Computed values

[r2SCAN+rVV10] amorphous Hf0.34Ti0.27La0.21Ba0.18O1.715 (remark: a learned potential made the glass): mass per unit volume = 6.466 g/cc, modulus of elasticity in tension = 86.995 GPa, mean coordination of the cations = 6.335, bond length averaged over all bonds = 2.307 angstrom, formation energy = -3.578 eV atom⁻¹
[r2SCAN+U] rhombohedral AlMoO3 [R-3, No. 148]: crystal density = 5.59 g/cc, energy relative to competing phases = 20 meV per atom
[r2SCAN+U] tetragonal Ag2CoF6 [P42/mnm, No. 136]: crystal density = 5.16 g/cc
[r2SCAN+rVV10] amorphous Sn0.45In0.32Ga0.23O1.725 (remark: a learned potential made the glass): volumetric mass density = 6.44 g/cc
[DFT-r2SCAN] rhombohedral BaPb3Bi [R3m, No. 160]: crystal density = 8.30 g/cc, energy relative to competing phases = 91 meV per atom, cohesive energy = 2.91 eV atom⁻¹, N(E_F) = 0.54 per eV per atom
[r2SCAN+rVV10] tetragonal YSbTe [P4/nmm, No. 129]: crystal density = 6.70 g/cc, energy relative to competing phases = -68 meV per atom, cohesive energy = 4.53 eV atom⁻¹, N(E_F) = 0.17 per eV per atom
[DFT-r2SCAN] tetragonal Ba2AgZn7 [P-4m2, No. 115]: crystal density = 6.27 g/cc
[DFT-r2SCAN] tetragonal MgHgSe2 [I-42d, No. 122]: crystal density = 5.71 g/cc, energy relative to competing phases = 17 meV per atom, cohesive energy = 2.66 eV atom⁻¹
[r2SCAN+rVV10] amorphous As29Te71 (remark: a learned potential made the glass): volumetric mass density = 5.49 g/cc
[DFT-r2SCAN] rhombohedral Ca2Pd3Cu [R-3m, No. 166]: crystal density = 7.040 g/cc, average distance from each atom to its closest neighbor = 2.753 angstrom, unit cell dimension a = 5.505 angstrom, unit cell dimension c = 12.48 angstrom, avg. NN distance at the Cu site (6 neighbors) = 2.618 angstrom
[DFT-r2SCAN] orthorhombic Ti5O [Immm, No. 71]: crystal density = 4.75 g/cc, energy relative to competing phases = 95 meV per atom, cohesive energy = 5.31 eV atom⁻¹, N(E_F) = 0.75 per eV per atom
[DFT-r2SCAN] cubic antiperovskite Na3OCl: crystal density = 2.24 g/cc, energy relative to competing phases = 7 meV per atom, cohesive energy = 3.12 eV atom⁻¹
[DFT-r2SCAN] cubic LiMgPt2 [Fm-3m, No. 225]: crystal density = 12.41 g/cc, energy relative to competing phases = 48 meV per atom, cohesive energy = 4.39 eV atom⁻¹, N(E_F) = 0.25 per eV per atom
[r2SCAN+rVV10] GeSiTe3 [P-31m]: crystal density = 5.51 g/cc, energy relative to competing phases = 10 meV per atom, cohesive energy = 3.33 eV atom⁻¹, N(E_F) = 0.46 per eV per atom
[DFT-r2SCAN] orthorhombic La3AlTe6 [Cmc21, No. 36]: crystal density = 5.50 g/cc, energy relative to competing phases = 17 meV per atom, cohesive energy = 4.44 eV atom⁻¹
[r2SCAN+rVV10] amorphous Ti62Nb23La10Zr5 oxide (remark: a learned potential made the glass): volumetric mass density = 4.52 g/cc
[r2SCAN+rVV10] chalcopyrite CdGeAs2: crystal density = 5.58 g/cc, energy relative to competing phases = -15 meV per atom, cohesive energy = 3.01 eV atom⁻¹; vs experimental value: density = 5.6 g/cm³ (chalcopyrite, pycnometric)
[r2SCAN+rVV10] triclinic Co2Sn13 [P-1, No. 2]: crystal density = 7.24 g/cc, energy relative to competing phases = 88 meV per atom, cohesive energy = 3.58 eV atom⁻¹, N(E_F) = 0.35 per eV per atom
[r2SCAN+rVV10] orthorhombic PdSiS [Pca21, No. 29]: crystal density = 5.66 g/cc, energy relative to competing phases = 140 meV per atom, cohesive energy = 4.70 eV atom⁻¹
[r2SCAN+rVV10] amorphous In0.35Sn0.35Mg0.3O1.525 (remark: a learned potential made the glass): mass per unit volume = 5.935 g/cc, modulus of elasticity in tension = 122.646 GPa, mean coordination of the cations = 5.575, bond length averaged over all bonds = 2.097 angstrom, formation energy = -2.053 eV atom⁻¹
[DFT-r2SCAN] BaFeZnP2 [P4/nmm]: crystal density = 5.26 g/cc, energy relative to competing phases = 13 meV per atom, cohesive energy = 3.80 eV atom⁻¹, N(E_F) = 0.05 per eV per atom
[r2SCAN+rVV10] SrBe2B [C2/m]: crystal density = 3.04 g/cc, energy relative to competing phases = 312 meV per atom, cohesive energy = 3.88 eV atom⁻¹, N(E_F) = 0.31 per eV per atom
[r2SCAN+rVV10] orthorhombic B6As [Pmna, No. 53]: crystal density = 3.50 g/cc, energy relative to competing phases = 175 meV per atom, cohesive energy = 5.87 eV atom⁻¹; vs experimental value: B6As (boron carbide type, rhombohedral, R-3m): density = 3.583 g/cm³ (300 K, X-ray)
[r2SCAN+rVV10] amorphous Ta0.67Hf0.18Si0.15O2.335 (remark: a learned potential made the glass): mass per unit volume = 6.973 g/cc, modulus of elasticity in tension = 90.638 GPa, mean coordination of the cations = 5.458, bond length averaged over all bonds = 1.943 angstrom, formation energy = -3.121 eV atom⁻¹